compound; space group; method; bulk elastic modulus [GPa]
Cd2CaAs2; P-3m1; DFT (r2SCAN); 56
Y5TaWO12; C2; DFT (r2SCAN); 168